According to HSE, A15 Ta3Au ((001) biaxial strain, ε = -0.5%) has an average DOS within approximately ±0.2 eV of the Fermi level of 1.093 states/eV per atom, a strain energy of 1.305 meV per atom and a mean in-plane stress (negative in compression) of -2.349 GPa.

At the DD-PBE0 level, Rb2KTeH in P4/mmm (+3% uniaxial strain along [100]) shows a theoretical direct band gap of 4.184 eV.